[r²SCANh] trigonal NaAgGa2O4 [P-3m1, trigonal] (remark: without LO-TO splitting): highest zone-center phonon = 681 cm-1
[r²SCAN] V2CAs [P63/mmc]: formation energy = -0.62 eV/atom
[dielectric-dependent PBE0] a-Al0.9Ho0.1O0.91N0.39 in contact with GaN (remark: a learned potential made the glass; 4f levels left out): calculated insulator gap = 5.43 eV
[HSE06] orthorhombic-I ZrO2 (112), O-terminated, with 2 O beneath, from the bulk band edges: surface electron affinity = 2.61 eV [measured: ZrO2 (phase not stated): surface electron affinity = 2.07 eV]
[HSE06 with r²SCAN's spin-orbit shift] bilayer with MoTe2 on top of HfNCl: calculated lower sheet's gap = 3.37 eV, calculated upper sheet's gap = 1.37 eV
[r²SCAN+rVV10] InSnSb [R3m]: absorption of a small sphere in water (400 to 700 nm) = 9.0 μm²/μm³, absorption of a small sphere in water (700 to 1350 nm) = 2.4 μm²/μm³
[r²SCAN + spin-orbit coupling] monoclinic MgNb2O6 [C2/m, monoclinic], electrons in the conduction band: Seebeck coefficient at 900 K (doping 1e+18 per cm³) = -853 μV/K, Seebeck coefficient at 900 K (doping 1e+19 per cm³) = -654 μV/K, Seebeck coefficient at 900 K (doping 1e+20 per cm³) = -456 μV/K, Seebeck coefficient at 900 K (doping 1e+21 per cm³) = -258 μV/K
[r²SCAN+rVV10] triclinic MnOs2O8 [P-1, triclinic]: nearest neighbours (Os–O) = 1.74 Å, nearest neighbours (Mn–O) = 1.98 Å